Within r2SCAN meta-GGA, V4Rh5Cu (#123) is found to have an energy above hull of 58 meV/atom, a cohesive energy of 5.32 eV/atom, a states at Fermi level of 0.84 per eV per atom, an unenhanced Sommerfeld coefficient of 19.7 mJ/(mol K²) and a density of 9.69 g/cm³.

Within r2SCAN meta-GGA, AgInGa11 (C2/m) is found to have an energy above hull of 162 meV/atom, a cohesive energy of 2.65 eV/atom, a states at Fermi level of 0.37 per eV per atom, an unenhanced Sommerfeld coefficient of 11.4 mJ/(mol K²) and a density of 6.49 g/cm³.

Within r2SCAN meta-GGA, Sc2In3 (#83) is found to have an energy above hull of 19 meV/atom, a cohesive energy of 3.53 eV/atom, a states at Fermi level of 0.66 per eV per atom, an unenhanced Sommerfeld coefficient of 7.85 mJ/(mol K²) and a density of 6.39 g/cm³.

SmCoSi2 (#63) was studied in r2SCAN meta-GGA, where its energy above hull equals 15 meV/atom, its states at Fermi level equals 0.46 per eV per atom, its unenhanced Sommerfeld coefficient equals 4.32 mJ/(mol K²) and its density equals 6.62 g/cm³.

Within r2SCAN meta-GGA, V2Rh3Ir3 (#38) is found to have an energy above hull of 0.0 meV/atom, a cohesive energy of 6.38 eV/atom, a states at Fermi level of 0.45 per eV per atom, an unenhanced Sommerfeld coefficient of 8.48 mJ/(mol K²), a density of 15.07 g/cm³ and a formation energy with spin-orbit coupling of -0.500 eV/atom.

Ca5Ga6 (#65) was studied in r2SCAN meta-GGA, where its energy above hull equals 8 meV/atom, its cohesive energy equals 3.04 eV/atom, its states at Fermi level equals 0.57 per eV per atom, its unenhanced Sommerfeld coefficient equals 14.7 mJ/(mol K²) and its density equals 3.69 g/cm³.

Within r2SCAN meta-GGA, BaNiPdGe2 (#119) is found to have an energy above hull of 63 meV/atom, a cohesive energy of 4.27 eV/atom, a states at Fermi level of 0.55 per eV per atom, an unenhanced Sommerfeld coefficient of 6.50 mJ/(mol K²) and a density of 6.93 g/cm³.

Within r2SCAN meta-GGA, Ca3Pt4Cd8 (#225) is found to have an energy above hull of 9 meV/atom, a cohesive energy of 3.07 eV/atom, a states at Fermi level of 0.45 per eV per atom, an unenhanced Sommerfeld coefficient of 15.9 mJ/(mol K²), a density of 9.62 g/cm³ and a formation energy with spin-orbit coupling of -0.546 eV/atom.